Hf2MoAl in P4/mmm by r2SCAN meta-GGA → avg. Im ε_inter for λ from 800 to 2500 nm 24
Ba2CuIn4Ga3 in P-4m2 by r2SCAN meta-GGA → Im ε_inter at ħω = 0.5 eV 71, Im ε_inter at ħω = 0.75 eV 33, Im ε_inter at ħω = 1 eV 22, Im ε_inter at ħω = 1.25 eV 20, Im ε_inter at ħω = 1.5 eV 23, Im ε_inter at ħω = 2 eV 23
CaBa4Te5 in No. 139, (110) plane strained biaxially by +1.6% by DFT (PBEsol) (remark: without LO-TO splitting) → maximum zone-center phonon frequency (no LO-TO splitting) 154 1/cm
V3Cr in Immm by r2SCAN meta-GGA (remark: elastically unstable) → elastic constant C11 331 GPa, elastic constant C12 158 GPa, elastic constant C13 146 GPa, elastic constant C22 255 GPa, elastic constant C23 214 GPa, elastic constant C33 285 GPa